crystal & space group & case & method & remark & result \\
\hline
Ti2Rh2SbAs & #6 & substitutional O on the As site (OAs), 1a site (0.25, 0, 0.24), most favorable growth conditions for the defect & r2SCAN with HSE06 band edges & further charges may be stable & formation energy with Fermi level at valence band top (charge 0) 5.11 eV; formation energy with Fermi level at valence band top (charge -1) 5.45 eV; formation energy with Fermi level at valence band top (charge -2) 6.25 eV; formation energy with Fermi level at valence band top (charge -3) 7.35 eV \\
Na2UO2(P2O7) & #33 & vacant Na site (VNa), 4a site (0.03, 0.02, 0), most favorable growth conditions for the defect & r2SCAN with HSE06 band edges & further charges may be stable & formation energy with Fermi level at valence band top (charge 0) 1.25 eV; formation energy with Fermi level at valence band top (charge -1) 2.79 eV \\
1T-titanium disulfide & #164 & substitutional O on the S site (OS), under the most favorable growth conditions for the defect & r2SCAN+rVV10 with HSE06 band edges & - & formation energy with Fermi level at valence band top (charge 0) 0.46 eV \\
Mg2ZnN2 & I4/mmm & Al on Mg's site, in equilibrium with the phases into which the crystal would decompose & r2SCAN with HSE06 band edges & further charges may be stable & formation energy with Fermi level at valence band top (charge +1) -0.08 eV; formation energy with Fermi level at valence band top (charge 0) 1.21 eV \\